Simulation summary

With r²SCAN, we obtain for orthorhombic TiHfN (space group Cmmm) an electrical resistivity of a square nanowire 8 nm wide at 300 K (r2SCAN) of 22.2 μΩ cm.

With r²SCAN, we obtain for trigonal Sn2Ni4Mg3 (space group P-3m1) a modulus of elasticity in shear of 48.8 GPa, an E-modulus of 127 GPa, a Poisson's coefficient ν of 0.31, a theoretical density of 6.77 g cm⁻³, a bulk modulus B of 109 GPa and a universal anisotropy index (5G_V/G_R + K_V/K_R − 6) of 2.0.

Calculations on trigonal Ta2Zn4O9 (space group P-3c1) with HSE06 yield an enthalpy of formation of -2.2 eV per atom.

Calculations on tetragonal Ni4ZrB4 (space group P42/nmc) with r²SCAN yield an average Bader charge of Zr of 1.86 e, an average Bader charge of Ni of -0.09 e and an average Bader charge of B of -0.38 e.

With r²SCAN, we obtain for hexagonal lithium peroxide (space group P63/mmc) a Fröhlich binding energy for holes of 530 meV and a large-polaron binding energy for electrons of 247 meV.

Calculations on monoclinic Ir2Ni6Si (space group C2/m) with r²SCAN yield a magnetisation μ_0M of 0.46 T and a degree of spin polarisation at the Fermi energy of -43 %.

With r²SCAN, we obtain for perovskite bismuth indate (space group Pna21) a bismuth phonon band centre of 103 cm^-1, an indium phonon band centre of 171 cm^-1 and an oxygen phonon band centre of 372 cm^-1.

With r²SCAN, we obtain for tetragonal Al5PtHf (space group P4/mmm) (remark: metallic, and in good metals electrons carry most of the heat) a B/G of 1.92, a longitudinal sound velocity v_L of 5.46 km/s, a shear-wave speed c_s of 3.02 km/s, a Debye sound velocity v_D of 3.37 km/s, a Debye temperature T_D of 390 K and a glass limit of κ_lat of 0.97 W m⁻¹ K⁻¹.